First-principles data

Formula, Symmetry, Theory, Result
tetragonal Ta4Mo3, I4/mmm, r2SCAN, bulk resistivity times mean free path along the axis where the product is largest 9.80 ×10⁻¹⁶ Ω m²
tetragonal La4IrS3, I4/mmm, r2SCAN+rVV10, bulk resistivity times mean free path along the axis where the product is largest 23.9 ×10⁻¹⁶ Ω m²
rhombohedral LaNi2Cu, R3m, r2SCAN, bulk resistivity times mean free path along the axis where the product is largest 22.1 ×10⁻¹⁶ Ω m²
orthorhombic La3Pd, Cmcm, r2SCAN, bulk resistivity times mean free path along the axis where the product is largest 21.3 ×10⁻¹⁶ Ω m²; transport spin polarization Pt 15 %
Ca5Au2In, I4/mcm, r2SCAN, bulk resistivity times mean free path along the axis where the product is largest 31.0 ×10⁻¹⁶ Ω m²
tetragonal ScHfAl2, P4/mmm, r2SCAN, bulk resistivity times mean free path along the axis where the product is largest 14.5 ×10⁻¹⁶ Ω m²
orthorhombic Ti5Ga2P2, Cmce, r2SCAN, bulk resistivity times mean free path along the axis where the product is largest 29.7 ×10⁻¹⁶ Ω m²
hexagonal Ti3Rh2IrGa3, P-62m, r2SCAN, bulk resistivity times mean free path along the axis where the product is largest 50.3 ×10⁻¹⁶ Ω m²; transport spin polarization Pt 7 %
tetragonal TiV5Sn2, P-4m2, r2SCAN, bulk resistivity times mean free path along the axis where the product is largest 39.2 ×10⁻¹⁶ Ω m²; transport spin polarization Pt -59 %
ZrSi, Pnma, r2SCAN, bulk resistivity times mean free path along the axis where the product is largest 43.3 ×10⁻¹⁶ Ω m²
tetragonal Y2Rh5SnB2, P4/mbm, r2SCAN, bulk resistivity times mean free path along the axis where the product is largest 132 ×10⁻¹⁶ Ω m²
MgSn, R-3m, r2SCAN, bulk resistivity times mean free path along the axis where the product is largest 64.2 ×10⁻¹⁶ Ω m²
hexagonal WCo, P6_3/mmc, r2SCAN, bulk resistivity times mean free path along the axis where the product is largest 26.0 ×10⁻¹⁶ Ω m²
rhombohedral Mg4Au2Ge, R-3m, r2SCAN, bulk resistivity times mean free path along the axis where the product is largest 16.8 ×10⁻¹⁶ Ω m²
Sc2Ni4AlSi3, P-4m2, r2SCAN, bulk resistivity times mean free path along the axis where the product is largest 15.9 ×10⁻¹⁶ Ω m²
tetragonal V5Ru4Pt, P4/mmm, r2SCAN, bulk resistivity times mean free path along the axis where the product is largest 38.3 ×10⁻¹⁶ Ω m²; transport spin polarization Pt 12 %
monoclinic Sr2CaSn8, C2/m, r2SCAN, bulk resistivity times mean free path along the axis where the product is largest 40.5 ×10⁻¹⁶ Ω m²
tetragonal La2Pd4AgGa3, P-4m2, r2SCAN, bulk resistivity times mean free path along the axis where the product is largest 24.9 ×10⁻¹⁶ Ω m²
CaZrFe2Si2C, Cm, r2SCAN, bulk resistivity times mean free path along the axis where the product is largest 79.1 ×10⁻¹⁶ Ω m²
orthorhombic Ba6Si5N2, Pmmn, r2SCAN, bulk resistivity times mean free path along the axis where the product is largest 788 ×10⁻¹⁶ Ω m²
monoclinic V2W4Al3C3, C2/c, r2SCAN, bulk resistivity times mean free path along the axis where the product is largest 22.7 ×10⁻¹⁶ Ω m²
monoclinic Sc6C2SeS3, C2/m, r2SCAN, bulk resistivity times mean free path along the axis where the product is largest 32.5 ×10⁻¹⁶ Ω m²
Zr6As2O, C2/m, r2SCAN, bulk resistivity times mean free path along the axis where the product is largest 40.0 ×10⁻¹⁶ Ω m²
rhombohedral nickel(III) sulfide, R-3, r2SCAN, bulk resistivity times mean free path along the axis where the product is largest 50.3 ×10⁻¹⁶ Ω m²; transport spin polarization Pt 55 %